Simulation summary

compound	space group	system	functional	atomic volume [A^3/atom]
La2Au4Zn3Sn	P-4m2	-	r2SCAN meta-GGA	21.5
CoLaH₄	Cmcm, no. 63	-	r2SCAN meta-GGA	9.6
SnBe₄As₁₁	C2/m, no. 12	-	r2SCAN meta-GGA	21.3
Co₃Te₈	R3̄, no. 148	-	r2SCAN+rVV10	23.0
Y3Pt4As4	Immm	-	DFT (PBEsol)	19.2
Au₂PdSr₈	C2/m, no. 12	-	r2SCAN meta-GGA	42.2
PtRuHf₂	Cmcm, no. 63	-	r2SCAN meta-GGA	17.9
GeSi₇	R3̄m, no. 166	-	GFN1-xTB (tight binding)	23.4
B20 RuGe	P2₁3, no. 198	-2% uniaxial strain along [001]	r2SCAN meta-GGA	14.2
CdIn2SiN4	I-42m	at 15 GPa	MACE-MPA-0 (machine-learned potential)	12.7
BiLa₂Te	R3̄m, no. 166	-	r2SCAN+rVV10	35.1
CaScP	P4/nmm	-	DFT (PBEsol)	21.3
MoNb₂WAs₄	Pmm2, no. 25	-	DFT (PBEsol)	16.5
Cu₄Si	I4/m, no. 87	-	PET-OMat-S (machine-learned potential)	11.9
ZnNiY₂	Amm2, no. 38	-	r2SCAN meta-GGA	21.8
C₈H₂₀N₂O₂Sn	Aea2, no. 41	-	r2SCAN+rVV10	8.7